DFT results

Calculations on YSc₂P₃ (Immm) with r2SCAN yield a volume of the unit cell of 242.6 Å³, a number of atoms in the cell of 12 and a volume per atom of 20.22 Å³.
Calculations on CoFe₃Te₄ (P2/m) with r2SCAN yield a conventional cell volume of 165.8 Å³, a number of formula units Z of 1 and a volume per atom of 20.72 Å³.
Calculations on Cd₂SeTe (R3m) with CHGNet 0.3.0 (machine-learned potential) yield a unit cell volume (hexagonal axes) of 1577 Å³ and a number of formula units Z of 12.
Calculations on HfAu2In (Fm-3m) with PBEsol yield a conventional cell volume (16 atoms) of 300.0 Å³ and a volume per atom of 18.75 Å³.
Calculations on TaCo₃ (P6₃/mmc) with PBEsol yield a unit cell volume (Z = 2) of 92.39 Å³.
With PBEsol, we obtain for Sr₆TaO₈ (Fm3̄m) a cell volume V of 1030 Å³, a number of formula units Z of 4 and a volume per atom of 17.17 Å³.
Calculations on AgAuCuSn (P3m1) with PBEsol yield a volume of the conventional unit cell of 69.99 Å³ and a number of atoms in the cell of 4.
Calculations on Sr4Ni3As (Pmm2) with r2SCAN+rVV10 yield a unit cell volume of 207.1 Å³ and a number of atoms in the cell of 8.
With r2SCAN, we obtain for V3CP (Pnma) a volume of the unit cell of 221.2 Å³ and a number of formula units Z of 4.
Calculations on rutile molybdenum dioxide with PBEsol+U yield a unit cell volume of 65.74 Å³ and a number of atoms in the cell of 6.
With PW91, we obtain for B20 PtAl (P2₁3) a unit-cell volume (Z = 4) of 118.7 Å³.
Calculations on ZrTiV₂Mo₄N₈ (C2/m) with PBEsol yield a cell volume V of 309.4 Å³ and a number of formula units Z of 2.
Calculations on NaY(PO₄)F (C2/m) with r2SCAN yield a unit cell volume (32 atoms) of 384.6 Å³ and a volume per atom of 12.02 Å³.
With PET-OMAD-S (machine-learned potential), we obtain for SnSi₃ (P3m1) a cell volume V of 92.98 Å³ and a number of formula units Z of 1.
Calculations on Au₄Cu₃ (I4/mmm) with optB88-vdW yield a unit cell volume (Z = 2) of 218.6 Å³ and a volume per atom of 15.62 Å³.
With PET-MAD-S 1.6 (machine-learned potential), we obtain for Ag₂HgSi (F4̄3m) a unit cell volume of 297.3 Å³ and a number of formula units Z of 4.